C16H10Br2O3 (space group P-1) was studied in r²SCAN+rVV10, where its electron effective mass equals 6.20 m_e. TmNi4Au (space group F-43m) was studied in r²SCAN, where its net non-4f magnetic moment equals 1.32 μB per formula unit, its magnetization excluding 4f moments equals 0.19 T and its percent spin polarization at the Fermi level excluding 4f moments equals -67. the Lu-Pd compound LuPd3 (space group Pm-3m) was studied in r²SCAN, where its shear modulus μ equals 56 GPa and its modulus of elasticity in tension equals 149 GPa. C5H4CdN10 (space group P-1) was studied in r²SCAN+rVV10, where its a-axis hole mass mh,a equals 1.0 m_e. Within GW (G₀W₀@r²SCAN), As1 In6 P4 Sb1 (space group C222) is found to have a calculated band gap of 0.72 eV. Within r²SCAN+rVV10, C5H4BrNO (space group Pna21) is found to have a shortest H–O bond length of 1.02 Å, a shortest C–H bond length of 1.08 Å, a shortest C–N bond length of 1.31 Å, a shortest C–O bond length of 1.33 Å and a shortest C–Br bond length of 1.90 Å. the Ti-W-Sn compound Ti2WSn (space group P4/mmm) was studied in r²SCAN, where its calculated band gap equals 0.00 eV. Within MS-PBEl, a (010) slab of strontium tantalum fluoride SrTaF7 (space group P21/m) (7.2 Å film) is found to have a conduction band minimum below the vacuum level of 3.23 eV.